Calculated properties

- tetragonal ordered Ga0.5Al0.5P (space group P-4m2), Ni at the Ga position (Ni_Ga): r2SCAN with HSE06 band edges unpaired electron number in the q = +1 state 0.00, unpaired electron number in the q = 0 state 3, unpaired electron number in the q = -1 state 2, unpaired electron number in the q = -2 state 1
- alpha-Al2O3, Mn at the Al position (Mn_Al): r2SCAN with HSE06 band edges (remark: further charges may be stable) unpaired electron number in the q = +1 state 3, unpaired electron number in the q = 0 state 4, unpaired electron number in the q = -1 state 5
- monoclinic Zr(PO4)F (space group C2/c), Zr self-interstitial (Zr_i): r2SCAN with HSE06 band edges (remark: further charges may be stable) unpaired electron number in the q = +4 state 0.00, unpaired electron number in the q = +3 state 1, unpaired electron number in the q = +2 state 0.00, unpaired electron number in the q = +1 state 1
- β-Lu2Si2O7, Si self-interstitial (Si_i): r2SCAN with HSE06 band edges (remark: further charges may be stable) unpaired electron number in the q = +4 state 0.00, unpaired electron number in the q = +2 state 0.00, unpaired electron number in the q = +1 state 1, unpaired electron number in the q = 0 state 0.00, unpaired electron number in the q = -2 state 0.00
- chalcopyrite CuGaTe2 (space group I-42d), interstitial Cu: r2SCAN+rVV10 with HSE06 band edges unpaired electron number in the q = +1 state 0.00, unpaired electron number in the q = 0 state 1, unpaired electron number in the q = -1 state 0.00
- B3 AlSb, Mn at the Al position (Mn_Al): r2SCAN+rVV10 with HSE06 band edges unpaired electron number in the q = 0 state 4, unpaired electron number in the q = -1 state 5
- orthorhombic Cd2ZnSe2S (space group Cmc21), Fe at the Zn position (Fe_Zn): r2SCAN+rVV10 with HSE06 band edges unpaired electron number in the q = +1 state 5, unpaired electron number in the q = 0 state 4
- rhombohedral BaSnF6 (space group R-3), K at the Ba position (K_Ba): r2SCAN with HSE06 band edges (remark: further charges may be stable) unpaired electron number in the q = 0 state 1, unpaired electron number in the q = -1 state 0.00